Calculated properties

SnF2 (Fm-3m) was studied in SevenNet-l3i5 (machine-learned potential), where its unit cell volume (12 atoms) equals 204.6 Å³.